* NiFe3Mn8As4 (No. 215): PET-OMat-S (machine-learned potential) volume of the unit cell 190.1 Å³, number of formula units Z 1
* ZrLiSi (No. 129): r2SCAN meta-GGA volume of the unit cell 103.0 Å³, number of atoms in the cell 6
* Ni9Fe7 (No. 139): r2SCAN meta-GGA (remark: not the ground state; doubtful) volume of the unit cell (Z = 2) 356.0 Å³, volume per atom 11.12 Å³
* RbCs2I3 (No. 139): DFT (PBE) volume of the unit cell (Z = 2) 696.7 Å³, volume per atom 58.06 Å³
* Bi3In4Se (No. 121): DFT (PBEsol) volume of the unit cell (16 atoms) 588.8 Å³
* Ni8Mn7TaSb8 (No. 216): r2SCAN meta-GGA volume of the unit cell 1655 Å³, number of formula units Z 4
* Al4Ga3Ag2 (No. 12): r2SCAN meta-GGA volume of the unit cell (18 atoms) 299.3 Å³, volume per atom 16.63 Å³
* SiSn (Fm-3m): GFN1-xTB (tight binding) volume of the unit cell 157.0 Å³, number of atoms in the cell 8, volume per atom 19.63 Å³